Computed values

When ScAsO3 in P21/m is calculated with G0W0 with the Bethe-Salpeter equation (from r²SCAN), the energy of the lowest-lying direct excitonic state at the G₀W₀+BSE level is 5.63 eV and the calculated exciton binding energy included in the optical gap is 1.27 eV.
We ran G0W0 with the Bethe-Salpeter equation (from r²SCAN) on wolframite InTaO$_{4}$ and found that its energy of the lowest-lying direct excitonic state at the G₀W₀+BSE level is 5.30 eV and its calculated exciton binding energy included in the optical gap is 0.65 eV.
When MgB$_{2}$O$_{4}$ in C2/c is calculated with G0W0 with the Bethe-Salpeter equation (from r²SCAN), the energy of the lowest-lying direct excitonic state at the G₀W₀+BSE level is 9.85 eV and the calculated exciton binding energy included in the optical gap is 0.83 eV.